At the DD-PBE0 level, KB3S5 [P1, triclinic] shows a calculated band gap of 4.4 eV.

According to r2SCAN+U, NH4VBP2O8(OH) [P21/c, monoclinic] has a bulk over shear modulus of 1.47, a longitudinal sound speed of 5.86 km/s, a transverse sound speed of 3.50 km/s, a mean sound speed of 3.87 km/s, a Debye temperature of 539 K and a minimum lattice thermal conductivity of 1.6 W/(m K).

According to hybrid DFT (HSE06), Ce2HfTiN5 [Cmc21, orthorhombic] has a calculated band gap of 0.2 eV.

At the r2SCAN+rVV10 level, BaAl2SnS6 [C2/c] (at 300 K) shows a lattice thermal conductivity of 2.1 W/(m K), an isotopically pure lattice thermal conductivity of 2.1 W/(m K), a lattice thermal conductivity in 100 nm grains of 1.3 W/(m K), a lattice thermal diffusivity of 1.3 mm²/s, an isochoric heat capacity of 1.55 MJ/(m³ K) and a heat capacity weighted anharmonic linewidth percent of frequency of 2.1.

At the hybrid DFT (HSE06) level, Na3NdEr2Te6 [C2/m, monoclinic] (remark: 4f levels left out) shows a calculated band gap of 1.8 eV.

At the DFT (r2SCAN) level, Ba3V2O8 [R-3m] shows a vibrational free energy (50 K) of 61 meV/atom, a vibrational free energy (100 K) of 58 meV/atom, a vibrational free energy (200 K) of 43 meV/atom, a vibrational free energy (298 K) of 20 meV/atom, a vibrational free energy (600 K) of -86 meV/atom and a vibrational free energy (1000 K) of -283 meV/atom.

According to DFT (PBEsol), the (110) surface of BaSrSi [F-43m, cubic] (13.6 Å film) has a surface energy of 0.5 J/m².

According to DFT (r2SCAN), ScInCdSe3 [Cmcm, orthorhombic] has a long-wavelength refractive index (mean over directions) of 3.085.

According to DFT (r2SCAN), Li2RbPS4 [I-42m, tetragonal] has a lowest optical phonon at the zone centre (negative if imaginary) of 70.14 cm⁻¹, a mean electronic relative permittivity of 3.777, a long-wavelength refractive index (mean over directions) of 1.943 and a birefringence (extraordinary less ordinary index) of 0.011.

At the r2SCAN+rVV10 level, non-crystalline Hf0.77Ge0.09Ta0.09Si0.05O2.04 (remark: a learned potential made the glass) shows a density of 8.581 g/cm³, a Young's modulus of 126.656 GPa, a mean coordination of the cations of 6.108, a mean bond length of 2.062 Å and a formation energy of -3.442 eV/atom.

At the hybrid DFT (HSE06) level, the point defect V(O) in Ba2SrO3 [Immm, orthorhombic] (site 4j at 0.5 0 0.15) (remark: further charges may be stable) shows a transition level above valence band (+2/+1) of 2.13 eV and a transition level below conduction band (+2/+1) of 1.42 eV.

According to DFT (r2SCAN), HfMnIr2 [P4/mmm, tetragonal] has a shear modulus of 102 GPa, a Young's modulus of 264 GPa, a Poisson ratio of 0.30, a density of 16.5 g/cm³ and a universal anisotropy index of 0.73.